DFT results

Formula & Symmetry & Method & Volume [Å³/atom] \\
\hline
C$_{8}$H$_{16}$B$_{2}$CaN$_{4}$ & Ccce, no. 68 & r2SCAN+rVV10 & 10.0 \\